First-principles data

intermetallic TaPtAl in I4mm
functional: WC
cell volume (6 atoms): 92.42 Å³

triclinic zinc molybdenum oxide
functional: revPBE+D3
remark: D3 may have made this false
cell volume V: 520.2 Å³
number of formula units Z: 6
volume per atom: 14.45 Å³